Calculated properties

At the HSE level, monoclinic Ga<sub>2</sub>KS<sub>4</sub>Tl (space group C2/c) shows a calculated minimum direct energy gap of 3.20 eV and a calculated SOC-corrected band gap of 3.05 eV.